Crystal & Space group & Method & Remark & Net magnetic moment [μB/formula unit] \\
\hline
Sr₂VO₄ & No. 33 & r2SCAN+U & - & 0.00 \\
NaAuGe & No. 44 & r²SCAN & - & 0.00 \\
RbAlSiS₄ & No. 23 & GGA-PBEsol & - & 0.00 \\
Sc₂FeCo₅B₂ & No. 127 & r²SCAN & - & 4.92 \\
NaMn₂N₃ & No. 36 & r²SCAN & - & 0.00 \\
K₂Ni(CN)₂ & No. 136 & r2SCAN+rVV10 & - & 0.00 \\
L21 VMn₂Al & - & DFT-LDA & doubtful & 1.96 \\
TlCuZnSe₂ & No. 119 & r²SCAN & - & 0.00 \\
Th₃InN & No. 221 & r²SCAN & - & 0.00 \\
CrNbZn4 & F-43m & r²SCAN & another spin order may be lower & 1.00 \\
NbAl & No. 227 & GGA-PBE & - & 0.00 \\
TlPb2OsO6 & P21/c & r²SCAN & - & 1.0 \\